Computed values

[r2SCAN] Re4Al6La6Sr6Ba3O35 (101) [Immm]: surface energy = 1.4 J/m²
[r2SCAN] Mn6NiPt [P4/mmm]: shear modulus = 72.4 GPa, Young's modulus = 180 GPa, Poisson ratio = 0.25, density = 8.79 g/cm³, hydrostatic bulk modulus = 119 GPa, universal anisotropy index = 1.4
[r2SCAN] Sc3Pt2CuIn3 [P-62m]: interband ε2 (0.5 eV) = 23, interband ε2 (0.75 eV) = 12, interband ε2 (1 eV) = 23, interband ε2 (1.25 eV) = 36, interband ε2 (1.5 eV) = 37, interband ε2 (2 eV) = 23
[HSE06] MgPSeS2 [C2/m], N_S: transition level above valence band (+1/-1) = 0.88 eV, transition level below conduction band (+1/-1) = 2.56 eV
[SG4] RbLi2YCl6 [R-3], at 2 GPa: static dielectric constant = 7
[r2SCAN] HfZr5 [Cmmm]: volume = 23 Å³ per atom
[r2SCAN] MgP4 [P21/c]: distance to the next valence band = 0.50 eV
[PBEsol] AlTiBr2Cl4 [P-1]: density of states within about 0.4 eV of the Fermi level = 0.439 states/eV per atom, spin polarisation near the Fermi level = 92.97 %, largest spin moment on one atom = 0.815 μB